First-principles data

r²SCAN gives MnFePt₂ (Cmmm) a manganese electric field gradient (Vzz) of -2.58 ×10²¹ V/m², a (Vxx − Vyy)/Vzz at the Mn site of 0.02, a size of the Mn NMR quadrupolar coupling CQ of 20.6 MHz, a max. NQR freq. (Mn) of 6.17 MHz and an iron electric field gradient (Vzz) of -0.57 ×10²¹ V/m².